formula, space group, system, theory, result
Hg2PO3F, Cm, -, r²SCAN+rVV10, lowest Γ-point optical vibrational wavenumber 14 cm-1; highest Γ-point phonon frequency including LO–TO splitting 1219 cm-1
thallium platinum oxide (Tl2Pt3O4), I4/mmm, -, rev-vdW-DF2, total magnetic moment per atom 0.0 μ_B/atom
beta-GaSe, -, "sheet, 4 layers thick", PET-OMat-S+D3(BJ) (machine-learned potential), energy of cleavage 0.3 J/m2
K3AuTe2, R-3c, -, r²SCAN+rVV10, crystallographic density D_x 3.91 g/cm3; energy relative to competing phases -14 meV per atom; cohesive energy (E_coh) 2.91 eV per atom